- Nb₂CP MAX phase: r2SCAN E_above_hull 11 meV atom⁻¹, cohesion energy 6.85 eV atom⁻¹, density of states at the Fermi level 0.33 per eV per atom, unenhanced Sommerfeld coefficient γ 3.08 mJ/(mol K²), density 6.96 g/cm3; vs measured: density = 7.09 g/cm³ (theoretical density from lattice parameters)
- GaEu₃O₆ (Cmc2₁): r2SCAN entropy of lattice vibrations at 50 K 17 J/(mol K), entropy of lattice vibrations at 100 K 61 J/(mol K), entropy of lattice vibrations at 200 K 152 J/(mol K), entropy of lattice vibrations at 298 K 227 J/(mol K), entropy of lattice vibrations at 600 K 383 J/(mol K), entropy of lattice vibrations at 1000 K 506 J/(mol K)
- amorphous In39Ga35Zn26 oxide: r²SCAN+rVV10 (remark: a learned potential made the glass) S_vib at T = 300 K 2.60 k_B per atom, zero point energy EZP 63.2 meV atom⁻¹
- Mn2O3F (C2): r²SCAN+U E_above_hull 42 meV atom⁻¹, density of states at the Fermi level 0.08 per eV per atom, unenhanced Sommerfeld coefficient γ 1.14 mJ/(mol K²), density 4.89 g/cm3
- TiNb2C3 (C2/m): r²SCAN, quasi-harmonic to first order, at constant pressure, with the electrons' part, if any r2SCAN-calculated heat capacity Cp at 300 K 111.6 J/(mol K)
- YCu3Ti4O12 (Im-3): r²SCAN+U E_above_hull 35 meV atom⁻¹, density of states at the Fermi level 0.29 per eV per atom, unenhanced Sommerfeld coefficient γ 13.4 mJ/(mol K²), density 5.39 g/cm3
- Mg2Rh3Sb (Cmmm): r2SCAN E_above_hull 53 meV atom⁻¹, cohesion energy 4.30 eV atom⁻¹, density of states at the Fermi level 0.40 per eV per atom, unenhanced Sommerfeld coefficient γ 5.64 mJ/(mol K²), density 8.59 g/cm3, DFT+SOC formation energy -0.578 eV atom⁻¹
- double perovskite Ba2ScTaO6 (Fm-3m): r2SCAN wavenumber of the lowest-lying optical phonon at the Brillouin zone centre (negative if imaginary) 105.6 cm-1, mean linear expansion coefficient α at 300 K 7.370 ppm/°C, Grüneisen constant γ at 300 K 1.495, heat capacity at constant pressure (300 K) 206.0 J/(mol K), S(298.15 K) 233.0 J/(mol K)
- Ti3NbN (Pm-3m): r2SCAN E_above_hull 67 meV atom⁻¹, cohesion energy 5.86 eV atom⁻¹, density of states at the Fermi level 0.55 per eV per atom, unenhanced Sommerfeld coefficient γ 6.45 mJ/(mol K²), density 5.75 g/cm3
- LuSi₂NbO₈ (I-4m2): r2SCAN wavenumber of the lowest-lying optical phonon at the Brillouin zone centre (negative if imaginary) 124.7 cm-1, mean linear expansion coefficient α at 300 K 2.944 ppm/°C, Grüneisen constant γ at 300 K 0.759, heat capacity at constant pressure (300 K) 200.3 J/(mol K), S(298.15 K) 175.4 J/(mol K)
- A15 AlMo₃: PET-OMAD-S (machine-learned potential) mean linear expansion coefficient α at 300 K 6.047 ppm/°C, Grüneisen constant γ at 300 K 1.654, heat capacity at constant pressure (300 K) 90.12 J/(mol K), S(298.15 K) 99.56 J/(mol K); vs measured: linear thermal expansion coefficient = 8 10⁻⁶/K (approximate)
- Nb2Mn3Co (P63/mmc): r2SCAN E_above_hull 40 meV atom⁻¹, cohesion energy 4.63 eV atom⁻¹, density of states at the Fermi level 0.79 per eV per atom, unenhanced Sommerfeld coefficient γ 11.22 mJ/(mol K²), density 8.10 g/cm3